Simulation summary

Formula  Symmetry  Functional  Result
Co₅Fe  No. 65  HSE06  unit cell volume 139.5 Å³; number of atoms in the cell 12
Cu₂CdGeTe₃Se  No. 8  r2SCAN+rVV10  volume of the conventional unit cell 428.8 Å³; number of atoms in the cell 16
HfTiO₄ (hafnium titanate)  No. 11  MACE-MPA-0 (machine-learned potential)  unit cell volume (12 atoms) 142.5 Å³; volume per atom 11.88 Å³
Gd₂W₃O₁₂ (gadolinium tungstate)  No. 60  r2SCAN  conventional cell volume (68 atoms) 1485 Å³; volume per atom 21.84 Å³
Cr₂AlSbSe₆  No. 146  MACE-MPA-0 (machine-learned potential)  volume of the unit cell (hexagonal axes, 30 atoms) 726.8 Å³
Zr₃₆Ni₁₁N₁₂Po  No. 6  r2SCAN  volume of the conventional unit cell (Z = 1) 985.2 Å³
LaNiCu2  R3m  r2SCAN  cell volume V (hexagonal axes) 215.2 Å³; number of atoms in the cell 12
alpha-gallium oxide  No. 167  SevenNet-l3i5 (machine-learned potential)  conventional cell volume (hexagonal axes) 302.0 Å³; number of atoms in the cell 30